DFT (r2SCAN) gives WReCo2P2 (Pmn21) a unit-cell volume (12 atoms) of 142.1 Å³.

SevenNet-0 (machine-learned potential) gives Pd$_3$Nb$_2$ (#71) a unit-cell volume of 162.3 Å³, a number of atoms in the cell of 10 and a volume per atom of 16.23 Å³.

r2SCAN+rVV10 gives AgSrSb (#129) a unit-cell volume (Z = 2) of 166.6 Å³.

PET-OMAD-S (machine-learned potential) predicts that calcia (CaO) (#194) has a unit-cell volume (Z = 2) of 64.25 Å³.

r2SCAN+U gives GaV3O6 (Ia-3) a unit-cell volume of 824.0 Å³ and a number of formula units Z of 8.

PET-OMAD-S (machine-learned potential) predicts that SnSi$_7$ (#115) has a unit-cell volume of 172.6 Å³ and a number of formula units Z of 1.

DFT (r2SCAN) predicts that Pt$_2$PdMg (#123) has a unit-cell volume of 60.68 Å³, a number of formula units Z of 1 and a volume per atom of 15.17 Å³.

DFT (r2SCAN) predicts that SnRu$_2$Np$_2$ (#127) has a unit-cell volume (Z = 2) of 205.8 Å³.

r2SCAN+D3 predicts that chromium(III) sulphate (Cr$_2$(SO$_4$)$_3$) (#148) (remark: D3 may have made this false) has a unit-cell volume (hexagonal axes, Z = 6) of 1276 Å³ and a volume per atom of 12.51 Å³.

vdW-DF3-opt2 gives Hf$_2$WS$_5$Te (#156) a unit-cell volume of 188.5 Å³ and a number of formula units Z of 1.

DFT-PBEsol predicts that AgLaMgY (#216) has a unit-cell volume (16 atoms) of 423.5 Å³ and a volume per atom of 26.47 Å³.

DFT-PBEsol gives NiCoSi$_4$ (#166) a unit-cell volume (hexagonal axes) of 227.7 Å³, a number of formula units Z of 3 and a volume per atom of 12.65 Å³.

MACE-MPA-0+D3(BJ) (machine-learned potential) predicts that NaS$_2$TaO$_7$ (#63) has a unit-cell volume of 621.8 Å³ and a number of formula units Z of 4.

PET-OMat-S (machine-learned potential) gives SnFe$_3$Si (#160) a unit-cell volume (hexagonal axes, 30 atoms) of 430.7 Å³.

DFT (r2SCAN) predicts that Sn$_4$SiGe$_3$ (#8) has a unit-cell volume of 453.7 Å³ and a number of formula units Z of 2.

MACE-MPA-0 (machine-learned potential) predicts that Fe$_6$NiGe$_6$ (#71) has a unit-cell volume (Z = 2) of 348.1 Å³.

optB88-vdW gives TiAl7 (Fm-3m) a unit-cell volume (32 atoms) of 522.3 Å³.

DFT (r2SCAN) gives Sn2GeSi5 (Cmm2) a unit-cell volume of 379.3 Å³ and a number of atoms in the cell of 16.

DFT (LDA) gives Sn$_2$NiCo (#164) a unit-cell volume of 64.19 Å³, a number of formula units Z of 1 and a volume per atom of 16.05 Å³.

DFT (r2SCAN) gives Ir$_2$ScAs$_2$ (#69) a unit-cell volume of 343.5 Å³ and a number of formula units Z of 4.

EAM (force field) predicts that Cu$_2$Co (#187) has a unit-cell volume (Z = 2) of 69.99 Å³ and a volume per atom of 11.67 Å³.

r2SCAN+rVV10 predicts that GeSb2S7 (P1) has a unit-cell volume of 2056 Å³ and a number of formula units Z of 8.

DFT-PBE predicts that ordered CdSe$_{0.5}$S$_{0.25}$Te$_{0.25}$ (#25) has a unit-cell volume (8 atoms) of 242.3 Å³.

DFT (r2SCAN) gives Cu$_4$AuSb (#216) a unit-cell volume (24 atoms) of 344.9 Å³ and a volume per atom of 14.37 Å³.

r2SCAN+U gives iron monoxide (FeO) (#2) a unit-cell volume of 213.0 Å³, a number of atoms in the cell of 20 and a volume per atom of 10.65 Å³.

rev-vdW-DF2 predicts that lithium selenogallate (LiGaSe$_2$) (#26) has a unit-cell volume (Z = 2) of 187.7 Å³.

DFT-PBE gives Co$_4$Nb$_9$Ge (#140) a unit-cell volume (Z = 4) of 883.1 Å³ and a volume per atom of 15.77 Å³.

DFT-PBEsol gives Pt$_2$Al (#139) a unit-cell volume of 86.81 Å³ and a number of formula units Z of 2.

revTPSS predicts that AlB2-type titanium diboride has a unit-cell volume of 25.20 Å³ and a number of atoms in the cell of 3.

r2SCAN+rVV10 predicts that In$_2$CuSnNi$_2$ (#187) has a unit-cell volume of 101.5 Å³ and a number of formula units Z of 1.

PET-OMat-S (machine-learned potential) gives Ni$_3$PdMn$_3$Fe$_7$ (#99) a unit-cell volume (14 atoms) of 158.7 Å³.

PET-MAD-S 1.6 (machine-learned potential) predicts that PdPt$_4$LiSb (#123) has a unit-cell volume of 115.3 Å³ and a number of formula units Z of 1.